[r²SCAN] BaMg2P2 in I4/mmm, #139, (0 0 1) face, a half-occupied layer of Ba termination above P: surface energy per unit area = 0.62 J m⁻²
[r²SCAN+rVV10] Bi14PdBr16 in P-1, #2: shear modulus G = 6.1 GPa, Young's modulus E = 16.6 GPa, Poisson coefficient = 0.35, crystallographic density D_x = 6.70 g/cm^3, inverse volume compressibility = 18.3 GPa, universal elastic anisotropy index = 0.73
[r²SCAN] Sc3Co4Ga2 in C2/m: Sc 3d orbital occupancy per atom = 1.8, barycentre of the filled part of the Sc 3d band referenced to the Fermi energy = -2.04 eV, Co 3d orbital occupancy per atom = 7.8, barycentre of the filled part of the Co 3d band referenced to the Fermi energy = -2.46 eV, Ga 4s orbital occupancy per atom = 1.3, barycentre of the filled part of the Ga 4s band referenced to the Fermi energy = -7.32 eV
[PBE0] PbSnZnSe3 in P21/m: calculated energy gap = 1.84 eV
[LAK] GeSn4C in Cm, #8: average DOS within approximately ±0.2 eV of the Fermi level = 0.113 states/eV per atom
[rVV10] Sn3S2Se4 in P-3m1, +1.5% biaxial strain in the (0001) plane (remark: doubtful: it relaxed to a cell whose proportions differ from the given one's by over 8%): E_strained − E_unstrained = 3.626 meV/atom, direction-averaged in-plane stress σ_ip (positive for tension) = 1.457 GPa
[GGA-PBEsol] TaMoAs2 in Imm2, #44: volume per atom = 16.4 A^3/atom
[PBEsol+DMFT] SrFeAl2 in Cmcm, #63 (remark: not the ground state): long-time d-shell moment in the paramagnet (maximum over sites) = 1.410 μ_B, instantaneous d-shell moment (maximum over sites) = 2.064 μ_B, mass enhancement m*/m = 2.515
[r²SCAN+rVV10] ordered Mg0.5Zn0.5Te in R3m, #160, T = 300 K: κ_L = 9.6 W/m·K, κ_lat without phonon-isotope scattering = 9.9 W/m·K, lattice thermal conductivity of a polycrystal with 100 nm grains = 4.8 W/m·K, phonon thermal diffusivity = 7.5 mm²/s, heat capacity at constant volume (C_v) = 1.28 MJ/(m³ K), heat-capacity-weighted anharmonic phonon linewidth as a percentage of frequency = 0.95
[r²SCAN] Nd2Fe15Al2 in R-3m (remark: metallic, and in good metals electrons carry most of the heat): K/μ = 2.32, longitudinal sound velocity = 5.07 km/s, v_t = 2.65 km/s, Debye-averaged speed of sound = 2.97 km/s, Debye temp. = 363 K, glass limit of κ_lat = 0.98 W/m·K
[r²SCAN] Si covered by a-SiO2 (remark: a learned potential made the glass; this method failed its lab check): insulator density = 2.308 g/cm^3, optical dielectric constant of the insulator = 2.179
[r²SCAN] paraelectric SrBi2Nb2O9, (1 0 3) face (remark: perhaps lowered by a distortion): surface energy per unit area = 0.91 J m⁻²